MgZnTe2 (Pmc21, orthorhombic)
functional: r²SCAN+rVV10
electron effective mass: 0.19 m_e

Hf2ZrSnS8 (P1, triclinic), ordered variant in P1
functional: rev-vdW-DF2
remark: doubtful
electron effective mass: 0.50 m_e

K2TeSe3 (P21/c, monoclinic)
functional: r²SCAN+rVV10
electron effective mass: 0.98 m_e

KrCl2 (P42/mnm, tetragonal)
functional: mBJ
remark: doubtful
electron effective mass: 1.65 m_e

KNiH9C2O10 (P-1, triclinic)
functional: r²SCAN+U
electron effective mass: 15.00 m_e

Cd8SeTe7 (Pmm2, orthorhombic)
functional: DFT (r2SCAN)
electron effective mass: 0.09 m_e

Y4Si3S12 (R3c)
functional: DFT (r2SCAN)
electron effective mass: 1.60 m_e

C5H8Cl3MnNO (P21/c)
functional: r²SCAN+rVV10
electron effective mass: 16.00 m_e

Pb2Zn5S5Se2 (R3m, rhombohedral), using the Cd2Zn5S5Se2 cell parameters
functional: DFT (PBEsol)
electron effective mass: 0.55 m_e

Ga2Al3As5 (Cm, monoclinic)
functional: DFT (LDA)
remark: doubtful
electron effective mass: 0.08 m_e

Al2CN2O2 (P63/mmc, hexagonal)
functional: DFT (PBEsol)
electron effective mass: 1.65 m_e

PaIBr (C2/m, monoclinic)
functional: r²SCAN+rVV10
electron effective mass: 6.50 m_e

KCoInCl6 (C2)
functional: r²SCAN+U+rVV10
electron effective mass: 25.00 m_e

Mg2Cd3SeTe4 (Cm, monoclinic)
functional: DFT (PBEsol)
electron effective mass: 0.11 m_e

Ag2CoF4 (Pbca, orthorhombic)
functional: r²SCAN+U
electron effective mass: 0.53 m_e

Li2AgScI6 (R3, rhombohedral)
functional: r²SCAN+rVV10
electron effective mass: 4.60 m_e

C12H12Cl4Cu2N6 (C2/c)
functional: r²SCAN+rVV10
electron effective mass: 22.00 m_e

KYMgSe3 (Cmcm, orthorhombic)
functional: r²SCAN+rVV10
electron effective mass: 0.60 m_e

Ag2Sc2TiS6 (P-31m)
functional: DFT (r2SCAN)
electron effective mass: 0.80 m_e

Na3Ce3PaS8 (R-3m, rhombohedral)
functional: r²SCAN+rVV10
electron effective mass: 5.20 m_e

Ag3Mg2F7 (I4/mmm, tetragonal)
functional: DFT (r2SCAN)
electron effective mass: 0.50 m_e

Bi3SbTe6 (R-3m, rhombohedral)
functional: HSE06 with spin–orbit coupling
electron effective mass: 0.18 m_e

SrGdAgTe3 (Cmcm)
functional: r²SCAN+rVV10
electron effective mass: 0.82 m_e

PbSnS2 (P-1)
functional: rev-vdW-DF2
electron effective mass: 0.25 m_e

Na2Sc3Cl8 (Cm, monoclinic)
functional: DFT (r2SCAN)
electron effective mass: 9.50 m_e

Tl2Cr2AsS6 (C2/m, monoclinic)
functional: DFT (r2SCAN)
electron effective mass: 2.60 m_e

Al2TaNbO8 (Immm, orthorhombic)
functional: r²SCAN+D3(BJ)-ATM
electron effective mass: 0.94 m_e

SrLa2Te2F4 (I4/mmm, tetragonal)
functional: DFT (r2SCAN)
electron effective mass: 0.48 m_e

Se2S (P1, triclinic), biaxially strained by -3.6% in the (001) plane
functional: r²SCAN+rVV10
electron effective mass: 0.32 m_e

BiAsS3 (Pnma, orthorhombic)
functional: r²SCAN+rVV10
electron effective mass: 0.29 m_e

Mg3WN4 (C2/m), +1% biaxial strain in the (001) plane
functional: hybrid DFT (HSE06)
electron effective mass: 1.23 m_e

K2ReBrCl6 (P1, triclinic)
functional: r²SCAN+rVV10
electron effective mass: 3.10 m_e